DFT results

Q: What does r2SCAN give for CuGaO (copper gallium oxide) (#11)?
A: The unit-cell volume is 823.7 Å³, the number of formula units Z is 24 and the volume per atom is 11.44 Å³.

Task: estimate the PBEsol result for N-diniobium pentoxide (#12).
Answer: volume of the unit cell (Z = 16) 1573 Å³

Q: What does MACE-MPA-0 (machine-learned potential) give for Sr2TiBiO6 (P4/mmm)?
A: The cell volume V is 144.4 Å³, the number of formula units Z is 1 and the volume per atom is 14.44 Å³.

Q: What does BEEF-vdW give for IrGe₂ (iridium germanide) (#225)?
A: The unit cell volume (Z = 4) is 216.4 Å³.

Task: estimate the LDA result for Al₂InPAs₂ (#71).
Answer: unit-cell volume (12 atoms) 221.6 Å³ and volume per atom 18.47 Å³

Task: estimate the PET-MAD-S 1.6 (machine-learned potential) result for AlGa₃P₂As₂ (#8).
Answer: unit cell volume 345.0 Å³, number of atoms in the cell 16 and volume per atom 21.56 Å³

Q: What does r2SCAN give for intermetallic TiVMo (#74)?
A: The unit-cell volume (Z = 4) is 188.4 Å³.

Task: estimate the PET-OMAD-S (machine-learned potential) result for Ga2Ge2O7 (C2/c).
Answer: unit cell volume 532.7 Å³, number of atoms in the cell 44 and volume per atom 12.11 Å³

Q: What does PBEsol give for YTaO4 (Cmc21)?
A: The cell volume V is 313.4 Å³ and the number of atoms in the cell is 24.

Task: estimate the PET-MAD-S 1.6 (machine-learned potential) result for W₃MoO₁₂ (tungsten molybdenum oxide) (#75).
Answer: unit cell volume 218.3 Å³ and number of formula units Z 1

Task: estimate the MACE-MPA-0 (machine-learned potential) result for Sc3Au2Zn4 (C2/m).
Answer: unit cell volume (18 atoms) 325.7 Å³ and volume per atom 18.10 Å³

Q: What does PET-MAD-S 1.6 (machine-learned potential) give for CsZnI₃ (cesium zinc iodide) (#36)?
A: The unit cell volume (Z = 4) is 890.6 Å³ and the volume per atom is 44.53 Å³.